SnTi6Zn (space group Pm-3) / r2SCAN meta-GGA / ΔE_hull: 35 meV atom⁻¹ / E_coh: 4.31 eV atom⁻¹ / DOS(EF): 1.06 per eV per atom / bare Sommerfeld coefficient: 20.00 mJ/(mol K²) / crystal density: 5.73 g/cm³ / formation enthalpy with spin-orbit coupling: -0.205 eV atom⁻¹
Fe4Nb5P4 (space group I4/m) / r2SCAN meta-GGA / ΔE_hull: 1 meV atom⁻¹ / E_coh: 5.71 eV atom⁻¹ / DOS(EF): 0.48 per eV per atom / bare Sommerfeld coefficient: 14.7 mJ/(mol K²) / crystal density: 7.59 g/cm³
Y2RhIn (space group P4/mmm) / r2SCAN meta-GGA / ΔE_hull: 44 meV atom⁻¹ / E_coh: 4.76 eV atom⁻¹ / DOS(EF): 0.55 per eV per atom / bare Sommerfeld coefficient: 5.16 mJ/(mol K²) / crystal density: 7.03 g/cm³
Ag2Cl8IrNa (space group P2/m) / r2SCAN+rVV10 / ΔE_hull: 21 meV atom⁻¹ / E_coh: 3.03 eV atom⁻¹ / DOS(EF): 0.54 per eV per atom / bare Sommerfeld coefficient: 15.2 mJ/(mol K²) / crystal density: 4.31 g/cm³ / formation enthalpy with spin-orbit coupling: -0.905 eV atom⁻¹
GaIrRhSc (space group Pmmm) / r2SCAN meta-GGA / ΔE_hull: 19 meV atom⁻¹ / E_coh: 5.80 eV atom⁻¹ / DOS(EF): 0.13 per eV per atom / bare Sommerfeld coefficient: 1.20 mJ/(mol K²) / crystal density: 11.41 g/cm³ / formation enthalpy with spin-orbit coupling: -0.926 eV atom⁻¹
AlBS3 (space group Cmc2_1) / r2SCAN+rVV10 / constant-volume heat capacity at 50 K: 9.0 J/(mol K) / constant-volume heat capacity at 100 K: 35.5 J/(mol K) / constant-volume heat capacity at 200 K: 77.0 J/(mol K) / constant-volume heat capacity at 298 K: 97.0 J/(mol K) / constant-volume heat capacity at 600 K: 116.5 J/(mol K) / constant-volume heat capacity at 1000 K: 121.5 J/(mol K)
Ni2O7V2 (space group C2/m) / r2SCAN+U / constant-volume heat capacity at 50 K: 31 J/(mol K) / constant-volume heat capacity at 100 K: 89 J/(mol K) / constant-volume heat capacity at 200 K: 165 J/(mol K) / constant-volume heat capacity at 298 K: 205 J/(mol K) / constant-volume heat capacity at 600 K: 251 J/(mol K) / constant-volume heat capacity at 1000 K: 265 J/(mol K)
CaCuZn (space group Pnma) / r2SCAN meta-GGA / ΔE_hull: 10 meV atom⁻¹ / E_coh: 2.69 eV atom⁻¹ / DOS(EF): 0.54 per eV per atom / bare Sommerfeld coefficient: 3.78 mJ/(mol K²) / crystal density: 4.83 g/cm³
GdMn2O5Ra (space group P4/mmm) / r2SCAN+U / ΔE_hull: 0.0 meV atom⁻¹ / DOS(EF): 0.09 per eV per atom / bare Sommerfeld coefficient: 1.80 mJ/(mol K²) / crystal density: 7.81 g/cm³ / formation enthalpy with spin-orbit coupling: -2.761 eV atom⁻¹
CaCo2Si (space group R-3m) / r2SCAN meta-GGA / ΔE_hull: 45 meV atom⁻¹ / E_coh: 4.37 eV atom⁻¹ / DOS(EF): 0.30 per eV per atom / bare Sommerfeld coefficient: 2.84 mJ/(mol K²) / crystal density: 4.30 g/cm³
tetragonal OPb / r2SCAN+rVV10 / phonon entropy at 50 K: 12.0 J/(mol K) / phonon entropy at 100 K: 26.4 J/(mol K) / phonon entropy at 200 K: 49.0 J/(mol K) / phonon entropy at 298 K: 65.6 J/(mol K) / phonon entropy at 600 K: 98.2 J/(mol K) / phonon entropy at 1000 K: 123.0 J/(mol K) [experiment: standard entropy = 16.2 cal/(mol K) (red, II)]
MoNb6Ru3 (space group P2_1/m) / r2SCAN meta-GGA / ΔE_hull: 12 meV atom⁻¹ / E_coh: 6.58 eV atom⁻¹ / DOS(EF): 0.39 per eV per atom / bare Sommerfeld coefficient: 9.3 mJ/(mol K²) / crystal density: 9.73 g/cm³